According to r2SCAN+rVV10, Pb5Sb2S8 (No. 164) has a layer thickness between outermost nuclei of 23.79 Å, a layer strain when freed of 0.0 %, a layer spacing in the crystal of 26.49 Å and a shortest contact between layers of 3.59 Å. At the r2SCAN+rVV10 level, C32H28MnO10 (No. 2) shows a layer thickness between outermost nuclei of 11.64 Å, a layer spacing in the crystal of 8.50 Å and a shortest contact between layers of 1.92 Å.